Calculations on LuCu₂O₄ [I4₁/a] with HISS yield a unit cell volume of 293.3 Å³, a number of formula units Z of 4 and a volume per atom of 10.47 Å³.